AgCO3 (space group C2/c) by r²SCAN → entropy of lattice vibrations at 50 K 11.0 J/(mol K), entropy of lattice vibrations at 100 K 33.0 J/(mol K), entropy of lattice vibrations at 200 K 72.0 J/(mol K), entropy of lattice vibrations at 298 K 101.5 J/(mol K), entropy of lattice vibrations at 600 K 167.0 J/(mol K), entropy of lattice vibrations at 1000 K 223.5 J/(mol K)
Bi10Te3 (space group R-3m) by r²SCAN+rVV10 → entropy of lattice vibrations at 50 K 173 J/(mol K), entropy of lattice vibrations at 100 K 354 J/(mol K), entropy of lattice vibrations at 200 K 564 J/(mol K), entropy of lattice vibrations at 298 K 692 J/(mol K), entropy of lattice vibrations at 600 K 916 J/(mol K), entropy of lattice vibrations at 1000 K 1082 J/(mol K)
ZnPdSr (space group Pnma) by r²SCAN → entropy of lattice vibrations at 50 K 20.1 J/(mol K), entropy of lattice vibrations at 100 K 55.2 J/(mol K), entropy of lattice vibrations at 200 K 101.7 J/(mol K), entropy of lattice vibrations at 298 K 130.5 J/(mol K), entropy of lattice vibrations at 600 K 182.1 J/(mol K), entropy of lattice vibrations at 1000 K 220.2 J/(mol K)
ZnCaAsF (space group P4/nmm) by r²SCAN → entropy of lattice vibrations at 50 K 11.2 J/(mol K), entropy of lattice vibrations at 100 K 40.0 J/(mol K), entropy of lattice vibrations at 200 K 90.8 J/(mol K), entropy of lattice vibrations at 298 K 126.8 J/(mol K), entropy of lattice vibrations at 600 K 193.6 J/(mol K), entropy of lattice vibrations at 1000 K 244.0 J/(mol K)